Within r2SCAN+U, CuPtWO6 (space group Pc) is found to have an O 2p electron count per atom (filled states) of 4.9 and a mean energy of the filled oxygen 2p states measured from the valence band edge of -3.83 eV.
Within r2SCAN, the (102) surface of tetragonal Zn2OSe (space group I-42d) (Zn-terminated, with Zn2O2Se2 beneath) is found to have a direction-averaged surface stress (tensile positive) of 0.0 N/m.
Within r2SCAN, orthorhombic magnesium metasilicate (space group Pmma) is found to have a magnetization M of 0.00 Bohr magnetons per atom.
cubic Ba2UMoO6 (space group Fm-3m) was studied in HSE06, where its highest Mo on-site moment magnitude within atom-centered spheres equals 1.63 Bohr magnetons and its highest U on-site moment magnitude within atom-centered spheres equals 0.90 Bohr magnetons.
rhombohedral Yb2MgRuO6 (space group R-3) was studied in r2SCAN, where its magnetization M equals 0.00 Bohr magnetons per atom.
Na3Y(PO4)2 (space group C2/m) was studied in r2SCAN, where its me* (DOS) equals 0.51 m0, its conduction-band effective DOS at room temperature equals 9.2e+18 cm^-3, its gap to the next-higher conduction band equals 0.68 eV, its effective mass of a hole (m*h) equals 4.3 m0, its DOS effective mass m*_DOS (holes) equals 8.7 m0 and its valence-band effective DOS at room temperature equals 6.5e+20 cm^-3.
Within r2SCAN, tetragonal SrPd2As2 (space group I4/mmm) is found to have a zz component of the Sr electric-field-gradient tensor in its principal axis system of -2.20 ×10²¹ V/m², a ηQ(Sr) of 0.00, a Sr NQCC (absolute value) of 16.2 MHz, a position of the highest-frequency peak in the strontium NQR spectrum of 2.70 MHz, a zz component of the As electric-field-gradient tensor in its principal axis system of -13.9 ×10²¹ V/m² and a ηQ(As) of 0.00.
tetragonal Zr4RhZn (space group P4/mmm) was studied in r2SCAN, where its bare plasma frequency ωpl equals 3.78 eV, its square root of the mean-square Fermi velocity equals 4.04 ×10⁵ m/s, its product of resistivity and mean free path equals 14.9 ×10⁻¹⁶ Ω m², its ħω_p,min equals 2.97 eV, its maximum plasma energy ħω_p equals 4.12 eV and its electrical resistivity times electron mean free path (ρ·λ) for transport along the best axis equals 12.6 ×10⁻¹⁶ Ω m².